Calculated properties

rubidium hexafluorobromate(V) (RbBrF6) [R-3m, No. 166] | r²SCAN | electron eff. mass (ab plane): 7.3 m0 | effective electron mass in the c direction: 3.7 m0
LiAuF2 [R-3m] | r²SCAN | electron eff. mass (ab plane): 3.1 m0 | effective electron mass in the c direction: 0.52 m0
CuEuS3Sm [Pnma, No. 62] | r²SCAN | me*[010]: 0.52 m0 | electron mass parallel to the a-axis: 1.5 m0 | effective electron mass in the c direction: 1.6 m0
P-phase copper(I) tetrathiomolybdate | r²SCAN+rVV10 | electron eff. mass (ab plane): 1.6 m0 | effective electron mass in the c direction: 0.86 m0